orthorhombic NaPu(CO3)2 (Pmc21); r2SCAN+U; magnetic moment 0.00 μB/formula unit
Ce$_2$InGe$_2$ (P4/mbm, no. 127); DFT-r2SCAN; magnetic moment 0.00 μB/formula unit
Ir4Co (R-3m); DFT-HSE06; total spin moment 2.13 μB per formula unit
Mg$_3$B$_{17}$N$_{14}$ (P$\bar{6}$m2, no. 187); DFT-r2SCAN; magnetic moment 0.00 μB per formula unit